Calculated properties

Compound; Symmetry; Theory; Volume of the conventional unit cell [Å³]; Number of formula units Z; Volume per atom [Å³]
Al3AuRh2Zr3; P-62m; GGA-PBEsol; 156.0; 1; 17.33